First-principles data

crystal & symmetry & theory & result \\
\hline
TiFe2Pt & #123 & r²SCAN & Ti 3d orbital occupancy per atom 2.9; centroid of the occupied Ti 3d PDOS (E_F = 0) -2.42 eV; Fe 3d orbital occupancy per atom 6.7; centroid of the occupied Fe 3d PDOS (E_F = 0) -2.62 eV; Pt 5d orbital occupancy per atom 9.0; centroid of the occupied Pt 5d PDOS (E_F = 0) -4.32 eV \\
MgMn5Ti(PO4)6 & #1 & r2SCAN+U & magnetic moment 0.14 Bohr magnetons per atom \\